First-principles data

According to DFT (PBE), Ge2ZrNbO6 (Amm2, orthorhombic) has a cell volume (Z = 2) of 282.6 Å³.

According to PET-OMat-S (machine-learned potential), Sc2Rh3Ga (P-3m1, trigonal) has a cell volume of 189.1 Å³ and a number of formula units Z of 2.

At the DFT (PBEsol) level, WMnNi2 (I4/mmm, tetragonal) shows a cell volume (Z = 2) of 93.80 Å³ and a volume per atom of 11.73 Å³.

At the r2SCAN meta-GGA level, SrMgPd2Si2 (P-3m1) shows a cell volume (6 atoms) of 116.4 Å³.

According to MACE-MPA-0 (machine-learned potential), CaFe2PAs (I4mm) has a cell volume (10 atoms) of 153.7 Å³.

According to r2SCAN meta-GGA, Sc3BiC (R-3m, rhombohedral) has a cell volume (hexagonal axes, 15 atoms) of 284.3 Å³ and a volume per atom of 18.95 Å³.

According to r2SCAN meta-GGA, ThMn2Fe3 (P6mm, hexagonal) has a cell volume (Z = 1) of 95.82 Å³.

According to DFT (PBEsol), Au2In2Bi (P3m1) has a cell volume of 243.2 Å³, a number of atoms in the cell of 10 and a volume per atom of 24.32 Å³.

According to r2SCAN meta-GGA, PbHgS2 (P-4m2, tetragonal) has a cell volume (Z = 1) of 122.5 Å³.

At the r2SCAN meta-GGA level, barium magnesium disilicate (P-421m, tetragonal) shows a cell volume (Z = 2) of 366.0 Å³.

According to r2SCAN meta-GGA, CuAl2AsSe2 (I-4m2, tetragonal) has a cell volume (Z = 2) of 264.3 Å³.

At the r2SCAN+U level, Fe3InO6 (Cm, monoclinic) shows a cell volume (20 atoms) of 223.0 Å³.

According to MACE-MPA-0 (machine-learned potential), Sn4C3Ge (Amm2, orthorhombic) has a cell volume (Z = 2) of 305.8 Å³ and a volume per atom of 19.11 Å³.

According to r2SCAN meta-GGA, SiGe3 (P3m1, trigonal) has a cell volume of 88.08 Å³ and a number of formula units Z of 1.

At the PET-OMat-S (machine-learned potential) level, In4Al3NP6 (R3m, rhombohedral) shows a cell volume (hexagonal axes) of 942.1 Å³ and a number of atoms in the cell of 42.

At the DFT-LDA level, InAl7 (R-3m, rhombohedral) shows a cell volume (hexagonal axes, 24 atoms) of 410.0 Å³.

According to optB88-vdW, Nb3W2Mo (P3m1) has a cell volume (6 atoms) of 102.1 Å³.

According to PET-MAD-S 1.6 (machine-learned potential), LaAg3Si2 (Cmmm, orthorhombic) has a cell volume (Z = 2) of 233.9 Å³ and a volume per atom of 19.49 Å³.

At the r2SCAN meta-GGA level, Cu2ZnTiTe4 (Pmn21) shows a cell volume of 441.3 Å³ and a number of atoms in the cell of 16.

According to DFT (PBEsol), Li2SrGeS3Se (Cm, monoclinic) has a cell volume of 340.7 Å³ and a number of atoms in the cell of 16.

At the r2SCAN meta-GGA level, InAl6P7 (R3m) shows a cell volume (hexagonal axes) of 892.3 Å³ and a number of formula units Z of 3.

According to rev-vdW-DF2, TiW2 (Fmmm, orthorhombic) has a cell volume of 191.1 Å³ and a number of formula units Z of 4.

At the MACE-MPA-0 (machine-learned potential) level, Ta2Cu3IrAl2 (P4mm, tetragonal) shows a cell volume of 113.3 Å³ and a number of atoms in the cell of 8.

At the DFT (PBEsol) level, BeCr2N3 (Cmc21, orthorhombic) shows a cell volume of 206.6 Å³ and a number of atoms in the cell of 24.